Simulation summary

| Formula | Symmetry | Method | Result |
|---|---|---|---|
| Mg3Co2Al7 | No. 15 | DFT (r2SCAN) | mean Bader basin volume (Mg) 6.6 Å³; mean Bader basin volume (Co) 33.3 Å³; mean Bader basin volume (Al) 16.4 Å³ |
| MoO3 | Pc | r2SCAN+rVV10 | mean Bader basin volume (Mo) 9.4 Å³; mean Bader basin volume (O) 13.8 Å³ |
| LaLuNi2Al4 | Amm2 | DFT (r2SCAN) | mean Bader basin volume (La) 22.1 Å³; mean Bader basin volume (Lu) 16.8 Å³; mean Bader basin volume (Ni) 26.3 Å³; mean Bader basin volume (Al) 13.9 Å³ |
| Y4GaCTe | No. 63 | DFT (r2SCAN) | mean Bader basin volume (Y) 17.7 Å³; mean Bader basin volume (Ga) 43.0 Å³; mean Bader basin volume (C) 18.0 Å³; mean Bader basin volume (Te) 43.2 Å³ |
| C16H12N2O3 | No. 2 | r2SCAN+rVV10 | mean Bader basin volume (C) 9.6 Å³; mean Bader basin volume (H) 6.1 Å³; mean Bader basin volume (O) 16.4 Å³; mean Bader basin volume (N) 14.5 Å³ |
| AgOCN | No. 11 | r2SCAN+rVV10 | mean Bader basin volume (Ag) 19.8 Å³; mean Bader basin volume (C) 5.5 Å³; mean Bader basin volume (O) 16.3 Å³; mean Bader basin volume (N) 14.4 Å³ |
| UO2(C2O4)·3H2O | No. 14 | r2SCAN+rVV10 | mean Bader basin volume (U) 14.9 Å³; mean Bader basin volume (H) 1.8 Å³; mean Bader basin volume (C) 4.4 Å³; mean Bader basin volume (O) 17.5 Å³ |
| Cu2ZrTeSeS | No. 12 | DFT (r2SCAN) | mean Bader basin volume (Cu) 14.2 Å³; mean Bader basin volume (Zr) 13.9 Å³; mean Bader basin volume (Te) 33.6 Å³; mean Bader basin volume (Se) 34.0 Å³; mean Bader basin volume (S) 28.1 Å³ |
| Ti6PdAl3 | P21/m | DFT (r2SCAN) | mean Bader basin volume (Ti) 13.6 Å³; mean Bader basin volume (Pd) 22.5 Å³; mean Bader basin volume (Al) 19.4 Å³ |
| ZnSnTeO6 | No. 163 | DFT (r2SCAN) | mean Bader basin volume (Zn) 8.3 Å³; mean Bader basin volume (Sn) 10.2 Å³; mean Bader basin volume (Te) 8.3 Å³; mean Bader basin volume (O) 12.3 Å³ |
| ZnPaMo2O8 | No. 82 | r2SCAN+U | mean Bader basin volume (Zn) 8.8 Å³; mean Bader basin volume (Pa) 14.6 Å³; mean Bader basin volume (Mo) 10.5 Å³; mean Bader basin volume (O) 11.4 Å³ |
| LiAg4Cl7 | Cm | DFT (r2SCAN) | mean Bader basin volume (Li) 3.8 Å³; mean Bader basin volume (Ag) 18.6 Å³; mean Bader basin volume (Cl) 27.4 Å³ |
| ordered Mg0.5Zn0.5Au | No. 123 | DFT (r2SCAN) | mean Bader basin volume (Mg) 5.5 Å³; mean Bader basin volume (Au) 24.3 Å³; mean Bader basin volume (Zn) 11.9 Å³ |
| Eu2ScNbO7 | No. 74 | DFT (r2SCAN) | mean Bader basin volume (Eu) 15.1 Å³; mean Bader basin volume (Sc) 8.4 Å³; mean Bader basin volume (Nb) 8.8 Å³; mean Bader basin volume (O) 13.6 Å³ |
| Ag4Au5 | No. 139 | DFT (r2SCAN) | mean Bader basin volume (Ag) 15.7 Å³; mean Bader basin volume (Au) 18.7 Å³ |
| CaC18 | No. 189 | r2SCAN+rVV10 | mean Bader basin volume (Ca) 16.1 Å³; mean Bader basin volume (C) 8.9 Å³ |
| SbSe2 | No. 12 | r2SCAN+rVV10 | mean Bader basin volume (Sb) 24.5 Å³; mean Bader basin volume (Se) 28.9 Å³ |
| La5Ag5Zn2 | No. 12 | DFT (r2SCAN) | mean Bader basin volume (La) 25.5 Å³; mean Bader basin volume (Ag) 29.5 Å³; mean Bader basin volume (Zn) 21.0 Å³ |
| Ag3Sn | No. 44 | DFT (r2SCAN) | mean Bader basin volume (Ag) 18.4 Å³; mean Bader basin volume (Sn) 20.7 Å³ |
| YPd4CuGa2 | No. 166 | DFT (r2SCAN) | mean Bader basin volume (Y) 14.9 Å³; mean Bader basin volume (Pd) 19.1 Å³; mean Bader basin volume (Cu) 11.0 Å³; mean Bader basin volume (Ga) 13.8 Å³ |
| MgInRhO4 | No. 91 | DFT (r2SCAN) | mean Bader basin volume (Mg) 5.5 Å³; mean Bader basin volume (In) 11.3 Å³; mean Bader basin volume (Rh) 11.8 Å³; mean Bader basin volume (O) 13.7 Å³ |
| Ta5WAs2 | No. 71 | DFT (r2SCAN) | mean Bader basin volume (Ta) 16.0 Å³; mean Bader basin volume (W) 20.6 Å³; mean Bader basin volume (As) 20.4 Å³ |
| NpOAt | P4/nmm | r2SCAN+rVV10 | mean Bader basin volume (Np) 20.3 Å³; mean Bader basin volume (O) 12.0 Å³; mean Bader basin volume (At) 46.1 Å³ |
| V4SiSb2 | No. 140 | DFT (r2SCAN) | mean Bader basin volume (V) 11.8 Å³; mean Bader basin volume (Si) 16.0 Å³; mean Bader basin volume (Sb) 27.7 Å³ |
| Ag6InGa8 | No. 148 | DFT (r2SCAN) | mean Bader basin volume (Ag) 19.0 Å³; mean Bader basin volume (In) 21.7 Å³; mean Bader basin volume (Ga) 17.4 Å³ |
| FrAcF4 | P4/mmm | DFT (r2SCAN) | mean Bader basin volume (Fr) 38.6 Å³; mean Bader basin volume (Ac) 21.8 Å³; mean Bader basin volume (F) 16.4 Å³ |
| K2CuF4 | No. 139 | r2SCAN+U | mean Bader basin volume (K) 19.1 Å³; mean Bader basin volume (Cu) 8.4 Å³; mean Bader basin volume (F) 14.9 Å³ |
| C13H7Cl3O3 | No. 2 | r2SCAN+rVV10 | mean Bader basin volume (C) 9.4 Å³; mean Bader basin volume (H) 6.6 Å³; mean Bader basin volume (O) 14.5 Å³; mean Bader basin volume (Cl) 27.1 Å³ |
| IrPt2Zn8 | No. 71 | DFT (r2SCAN) | mean Bader basin volume (Ir) 20.3 Å³; mean Bader basin volume (Pt) 20.7 Å³; mean Bader basin volume (Zn) 12.1 Å³ |
| LaW4O12 | No. 229 | r2SCAN+U | mean Bader basin volume (La) 16.7 Å³; mean Bader basin volume (W) 9.2 Å³; mean Bader basin volume (O) 14.0 Å³ |
| ordered Zr1.5Ti0.5Cu | No. 123 | DFT (r2SCAN) | mean Bader basin volume (Zr) 18.4 Å³; mean Bader basin volume (Ti) 16.6 Å³; mean Bader basin volume (Cu) 19.0 Å³ |
| La5Fe3Al2 | No. 199 | DFT (r2SCAN) | mean Bader basin volume (La) 26.2 Å³; mean Bader basin volume (Fe) 25.7 Å³; mean Bader basin volume (Al) 20.1 Å³ |